First-principles data

According to r²SCAN+SOC, C13H10N2O4 (P-1) has a spin splitting of the valence band of 0.00 meV, a spin-splitting parameter α of the valence band of 0.00 eV Å, a SOC-induced conduction-band spin splitting of 0.00 meV and a conduction band spin splitting parameter αc of 0.00 eV Å.
According to r²SCAN+SOC, ordered Cs1.5RbK0.5As (P3m1) has a spin splitting of the valence band of 0.00 meV, a spin-splitting parameter α of the valence band of 0.07 eV Å and a SOC-induced conduction-band spin splitting of 0.00 meV.
According to r²SCAN+SOC, K2TlPaSe4 (P2/m) has a spin splitting of the valence band of 0.00 meV, a spin-splitting parameter α of the valence band of 0.00 eV Å, a SOC-induced conduction-band spin splitting of 0.00 meV and a conduction band spin splitting parameter αc of 0.00 eV Å.
At the r²SCAN+SOC level, CrLi2O4 (R-3) shows a spin splitting of the valence band of 0.00 meV, a spin-splitting parameter α of the valence band of 0.00 eV Å, a SOC-induced conduction-band spin splitting of 0.00 meV and a conduction band spin splitting parameter αc of 0.00 eV Å.
At the r²SCAN+SOC level, Br6CsSbTl2 (R3) shows a spin splitting of the valence band of 18 meV, a spin-splitting parameter α of the valence band of 0.15 eV Å and a SOC-induced conduction-band spin splitting of 260 meV.
At the r²SCAN+SOC level, Bi2O3 (Fdd2) shows a spin splitting of the valence band of 0.00 meV, a spin-splitting parameter α of the valence band of 0.11 eV Å, a SOC-induced conduction-band spin splitting of 380 meV and a conduction band spin splitting parameter αc of 1.6 eV Å.
At the r²SCAN+SOC level, C13H13AgN4O4S (P-1) shows a spin splitting of the valence band of 0.00 meV, a spin-splitting parameter α of the valence band of 0.00 eV Å, a SOC-induced conduction-band spin splitting of 0.00 meV and a conduction band spin splitting parameter αc of 0.00 eV Å.
According to r²SCAN+SOC, Cl4NaRh (C2/c) has a spin splitting of the valence band of 0.00 meV, a spin-splitting parameter α of the valence band of 0.00 eV Å, a SOC-induced conduction-band spin splitting of 0.00 meV and a conduction band spin splitting parameter αc of 0.00 eV Å.
According to r²SCAN+SOC, C10H6N2S2 (C2/c) has a spin splitting of the valence band of 0.00 meV, a spin-splitting parameter α of the valence band of 0.00 eV Å, a SOC-induced conduction-band spin splitting of 0.00 meV and a conduction band spin splitting parameter αc of 0.00 eV Å.
According to r²SCAN+SOC, norsethite BaC2MgO6 (R-3m) has a spin splitting of the valence band of 0.00 meV, a spin-splitting parameter α of the valence band of 0.00 eV Å, a SOC-induced conduction-band spin splitting of 0.00 meV and a conduction band spin splitting parameter αc of 0.00 eV Å.
At the r²SCAN+SOC level, C11H11NOS2 (P-1) shows a spin splitting of the valence band of 0.00 meV, a spin-splitting parameter α of the valence band of 0.00 eV Å, a SOC-induced conduction-band spin splitting of 0.00 meV and a conduction band spin splitting parameter αc of 0.00 eV Å.
At the r²SCAN+SOC level, BH12N4Na (Cc) shows a spin splitting of the valence band of 0.00 meV and a SOC-induced conduction-band spin splitting of 0.00 meV.
At the r²SCAN+SOC level, BaLa2Se4 (I-42d) shows a spin splitting of the valence band of 0.00 meV and a SOC-induced conduction-band spin splitting of 0.00 meV.
According to r²SCAN+SOC, C5H6ClN3O2 (P-1) has a spin splitting of the valence band of 0.00 meV, a spin-splitting parameter α of the valence band of 0.00 eV Å, a SOC-induced conduction-band spin splitting of 0.00 meV and a conduction band spin splitting parameter αc of 0.00 eV Å.
At the r²SCAN+SOC level, Se12Te17 (P1) shows a spin splitting of the valence band of 94 meV and a SOC-induced conduction-band spin splitting of 64 meV.
According to r²SCAN+SOC, CsBiSe2 (R3m) has a spin splitting of the valence band of 63 meV, a SOC-induced conduction-band spin splitting of 0.00 meV and a conduction band spin splitting parameter αc of 0.05 eV Å.